- monoclinic Al1 Cu2 Ni1 O4 in P2/m, No. 10: r2SCAN+U cell volume V 82.24 Å³, number of formula units Z 1
- rhombohedral Ag1 As1 S2 in R-3m, No. 166: DFT (PBE) unit cell volume (hexagonal axes, 12 atoms) 230.7 Å³
- jeppeite (K2Ti6O13): B3LYP conventional cell volume (Z = 2) 543.1 Å³, volume per atom 12.93 Å³
- monoclinic La2 Mg1 in C2/c, No. 15: SevenNet-l3i5 (machine-learned potential) (remark: doubtful: it relaxed to a cell whose proportions differ from the given one's by over 8%) unit cell volume 388.7 Å³, number of formula units Z 4
- YbNi4Au in F-43m: r2SCAN meta-GGA unit cell volume 327.1 Å³, number of formula units Z 4
- tetragonal O6 Ru1 Sn1 Sr2 in I4/m, No. 87: SevenNet-l3i5 (machine-learned potential) unit-cell volume (Z = 2) 264.7 Å³
- hexagonal Ag1 Sn1 Y1 in P6_3mc, No. 186: r2SCAN meta-GGA cell volume 142.8 Å³, number of atoms in the cell 6
- tetragonal Ag2 Mg1 Pd5 in I4/mmm, No. 139: PET-MAD-S 1.6 (machine-learned potential) unit cell volume (16 atoms) 250.1 Å³, volume per atom 15.63 Å³
- tetragonal Ge2 O8 Ti1 Zr1 in I-4, No. 82: DFT (PBEsol) cell volume V 237.8 Å³, number of atoms in the cell 24, volume per atom 9.907 Å³
- hexagonal B4 Hg1 N4 in P-6m2, No. 187: optB86b-vdW unit cell volume (9 atoms) 145.3 Å³, volume per atom 16.14 Å³
- LaHAt2 in R3m: vdW-DF2 volume of the conventional unit cell (hexagonal axes) 423.8 Å³, number of formula units Z 3, volume per atom 35.32 Å³
- tetragonal Ag1 Al3 Ba1 in I4mm, No. 107: r2SCAN meta-GGA cell volume 235.1 Å³, number of formula units Z 2, volume per atom 23.51 Å³
- hexagonal Au1 C2 P1 V4 in P-6m2, No. 187: r2SCAN meta-GGA unit cell volume 93.85 Å³, number of formula units Z 1
- monoclinic Co2 La2 Lu2 Sn5 in Cm, No. 8: HSEsol volume of the unit cell (22 atoms) 514.4 Å³, volume per atom 23.38 Å³
- hexagonal Pb1 Sn1 in P-6m2, No. 187: DFT (PBEsol) cell volume 151.2 Å³, number of formula units Z 2, volume per atom 37.80 Å³
- orthorhombic Ge1 La2 O4 S1 in Pbcm, No. 57: HSE06 hybrid DFT cell volume 540.2 Å³, number of formula units Z 4